Calculated properties

compound & symmetry & case & theory & V/N [Å³ per atom] \\
\hline
PtTa & Cmcm, no. 63 & -3% (010) biaxial strain & DFT-PBEsol & 15.8 \\